{"formula": "Ga5N4As", "sg": "R3m", "xc": "r²SCAN", "unit cell volume (hexagonal axes) [Å³]": 398.1, "number of atoms in the cell": 30, "volume per atom [Å³]": 13.27}
{"formula": "ZrNO4", "sg": "P-1", "xc": "r²SCAN+rVV10", "unit cell volume (72 atoms) [Å³]": 893.5}
{"formula": "NbW", "sg": "Cmmm", "xc": "BLYP", "unit cell volume (Z = 2) [Å³]": 70.26}
{"formula": "CsTlCu2Br4", "sg": "I222", "xc": "GGA-PBEsol", "unit cell volume (Z = 2) [Å³]": 532.2}